Q: What does DFT (r2SCAN) give for W2As3 [C2/m]?
A: The unit cell volume (20 atoms) is 350.2 Å³ and the volume per atom is 17.51 Å³.

Q: What does DFT-PBEsol give for Ti2FeIr2CuGa2 [P-4m2, #115]?
A: The unit cell volume is 108.5 Å³ and the number of atoms in the cell is 8.

Q: What does r²SCAN+rVV10 give for ZrCuGe2 [P4/nmm, #129]?
A: The cell volume (8 atoms) is 130.6 Å³.

Q: What does DFT-PBE give for TiCr2Ga6 [C222, #21]?
A: The unit cell volume is 287.0 Å³ and the number of atoms in the cell is 18.

Q: What does DFT (r2SCAN) give for Ag2CoAl [P4/mmm, #123]?
A: The volume of the conventional unit cell (4 atoms) is 57.99 Å³.

Task: estimate the DFT (r2SCAN) result for milotaite (PdSbSe).
Answer: volume of the unit cell (12 atoms) 260.9 Å³

Task: estimate the DFT (r2SCAN) result for MgMn2O4 [I41/a] (remark: not the ground state).
Answer: unit cell volume (Z = 4) 301.8 Å³

Task: estimate the PBE+D3(BJ) result for NbMo2S3Se3 [P3m1, #156].
Answer: unit cell volume (Z = 1) 167.7 Å³

Q: What does DFT-PBEsol give for Lu4As2SbBi [P2/m, #10]?
A: The unit cell volume (Z = 1) is 199.0 Å³.

Q: What does HSE06+D3(BJ) give for In3GaTeSeS2 [Cm, #8]?
A: The cell volume V (16 atoms) is 437.7 Å³.

Task: estimate the DFT-PBEsol result for Ca(OH)2 [P-3m1, #164].
Answer: cell volume V (Z = 1) 52.30 Å³

Q: What does r²SCAN+D3(BJ) give for NbSnS4 [C2/m, #12]?
A: The conventional cell volume (Z = 2) is 261.4 Å³ and the volume per atom is 21.78 Å³.

Task: estimate the r²SCAN+rVV10 result for Al2GaBAs4 [Pmm2, #25].
Answer: cell volume V (Z = 1) 162.1 Å³

Task: estimate the DFT (r2SCAN) result for Sr2InBi5 [I4/mmm, #139].
Answer: unit cell volume 509.7 Å³ and number of atoms in the cell 16

Task: estimate the CHGNet 0.3.0 (machine-learned potential) result for InAl3As4 [I4/mmm, #139].
Answer: volume of the unit cell (16 atoms) 324.9 Å³

Q: What does DFT-PBEsol give for B32 LiAl?
A: The cell volume V is 254.8 Å³ and the number of formula units Z is 8.

Q: What does r²SCAN+U give for Al2VO4(PO4) [C2, #5]?
A: The unit cell volume (Z = 2) is 387.8 Å³ and the volume per atom is 16.16 Å³.

Q: What does PBE+D3 give for (AsCl3)2(Cl2)2(Br2Cl2) [P-1, #2]?
A: The volume of the unit cell is 499.0 Å³ and the number of formula units Z is 1.

Task: estimate the PET-MAD-S 1.6 (machine-learned potential) result for TiNbSb [I4/mmm, #139].
Answer: unit cell volume 232.8 Å³, number of atoms in the cell 12 and volume per atom 19.40 Å³

Task: estimate the DFT (r2SCAN) result for AgPbBr2Cl [Pm, #6].
Answer: unit-cell volume (5 atoms) 180.8 Å³

Task: estimate the DFT (LDA) result for Li3PSeS3 [Cm, #8].
Answer: unit cell volume (16 atoms) 304.3 Å³

Task: estimate the DFT (r2SCAN) result for Mg6Ir2Ag [P-3m1].
Answer: unit cell volume 152.7 Å³ and number of formula units Z 1

Task: estimate the DFT-PBEsol result for Hf3ZrSn2 [P-4m2, #115].
Answer: volume of the conventional unit cell 130.9 Å³ and number of formula units Z 1

Task: estimate the DFT-PBE result for BaMgPd [Pnma].
Answer: conventional cell volume (12 atoms) 335.4 Å³

Task: estimate the hybrid DFT (HSE06) result for Y3Fe2Zn [P4/mmm, #123] (remark: doubtful).
Answer: conventional cell volume 138.2 Å³ and number of atoms in the cell 6

Q: What does r²SCAN+U give for Mn2OF2 [Pna21, #33]?
A: The unit-cell volume (Z = 4) is 247.2 Å³.

Q: What does DFT (r2SCAN) give for Ti2RhAl3 [P3m1, #156]?
A: The cell volume (Z = 1) is 95.10 Å³ and the volume per atom is 15.85 Å³.

Task: estimate the DFT-PBE result for AuZnAl [F-43m, #216].
Answer: volume of the conventional unit cell 224.5 Å³ and number of atoms in the cell 12

Q: What does DFT-PBEsol give for La6Al2NO [Fm-3m]?
A: The unit-cell volume is 997.4 Å³, the number of formula units Z is 4 and the volume per atom is 24.93 Å³.

Q: What does DFT (r2SCAN) give for A15 Mo3Os?
A: The unit-cell volume (Z = 2) is 122.7 Å³.

Task: estimate the DFT (r2SCAN) result for Sr2B [Cmcm, #63].
Answer: volume of the conventional unit cell 950.4 Å³ and number of formula units Z 8

Task: estimate the rev-vdW-DF2 result for InGaS2 [C2/m, #12].
Answer: unit-cell volume 387.0 Å³ and number of atoms in the cell 16